Na2MoO4 (disodium molybdate) [No. 63]
functional: r²SCAN
total magnetic moment per formula unit: 0.00 μB

CrLa2OI6 [No. 11]
functional: r2SCAN+U
magnetic moment per formula unit: 0.00 μB

Al2CuCo [No. 123]
functional: GGA-PBE
total magnetic moment: 0.46 μB per formula unit

Cr2Eu3O7 [No. 139]
functional: r²SCAN
magnetic moment per formula unit: 0.00 μB